At the r²SCAN level, CoAg7 in I4/mmm shows a unit cell volume (16 atoms) of 267.7 Å³.
At the Stillinger-Weber (force field) level, β-HgS shows a unit cell volume (Z = 4) of 201.0 Å³.